| compound | space group | functional | result |
|---|---|---|---|
| AuCuHgSnS$_{4}$ | I$\bar{4}$ | SCAN+rVV10 | unit cell volume 355.2 Å³; number of atoms in the cell 16 |
| Zr3SSe5 | P3m1 | rev-vdW-DF2 | unit cell volume 222.1 Å³; number of formula units Z 1; volume per atom 24.68 Å³ |
| BaCu$_{2}$Ga$_{2}$ | I4/mmm | DFT-r2SCAN | unit cell volume (10 atoms) 215.9 Å³ |
| Ba3CaLa2N4 | Pm | r²SCAN+D3(BJ) | unit cell volume 257.2 Å³; number of formula units Z 1 |
| SrCaF$_{4}$ | I4$_{1}$/amd | PET-MAD-S 1.6+D3(BJ) (machine-learned potential) | unit cell volume 352.6 Å³; number of formula units Z 4 |
| CoF$_{4}$ | R$\bar{3}$ | r²SCAN+U | unit cell volume (hexagonal axes, Z = 9) 585.9 Å³ |
| Bi2NiS4 | R-3m | r²SCAN+rVV10 | unit cell volume (hexagonal axes) 469.4 Å³; number of formula units Z 3 |
| BaSr$_{2}$H$_{3}$O$_{3}$Br$_{3}$ | R3 | DFT (LDA) | unit cell volume (hexagonal axes, 36 atoms) 672.1 Å³ |
| Ag4TeSe2 | C2/m | DFT-r2SCAN | unit cell volume (14 atoms) 345.5 Å³ |
| Na5AuBi2 | I4/mcm | r²SCAN+rVV10 | unit cell volume (32 atoms) 872.0 Å³ |
| TbPtAs | P63mc | DFT-r2SCAN | unit cell volume 121.6 Å³; number of atoms in the cell 6 |
| HfGeSi2O8 | P3m1 | MACE-MPA-0 (machine-learned potential) | unit cell volume (12 atoms) 254.7 Å³ |
| Ba2ThZrO6 | P21/c | DFT-HSE06 | unit cell volume 328.2 Å³; number of atoms in the cell 20 |
| ordered Sc$_{2}$In$_{0.5}$Al$_{0.5}$ | P$\bar{6}$m2 | MACE-MPA-0 (machine-learned potential) | unit cell volume (6 atoms) 134.3 Å³ |
| Ca2CrRe2O12 | C2/c | DFT-r2SCAN | unit cell volume 947.9 Å³; number of formula units Z 4 |
| Pd5Ag2CuAuSn3 | Cm | DFT-PBEsol | unit cell volume (Z = 2) 393.5 Å³; volume per atom 16.40 Å³ |
| Mg$_{4}$CdTe$_{5}$ | R3m | PBE+D3(BJ) | unit cell volume (hexagonal axes) 1018 Å³; number of formula units Z 3 |
| Gd$_{2}$Sn | P6$_{3}$/mmc | DFT-r2SCAN | unit cell volume 169.9 Å³; number of formula units Z 2 |
| L11 PdAg | - | DFT-r2SCAN | unit cell volume (hexagonal axes) 95.88 Å³; number of formula units Z 3 |
| AgCd$_{5}$ | I4/mcm | HSE12s | unit cell volume 544.1 Å³; number of formula units Z 4; volume per atom 22.67 Å³ |
| Y2AlAg | Fm-3m | WC | unit cell volume (16 atoms) 373.2 Å³ |
| Sc$_{2}$AlN$_{3}$ | I4/mmm | GAM | unit cell volume (12 atoms) 129.3 Å³ |
| MnFe$_{11}$B$_{24}$ | Pm | DFT-r2SCAN | unit cell volume 255.6 Å³; number of atoms in the cell 36; volume per atom 7.100 Å³ |
| Y4Co7Ga | R-3m | DFT-r2SCAN | unit cell volume (hexagonal axes) 580.0 Å³; number of formula units Z 3 |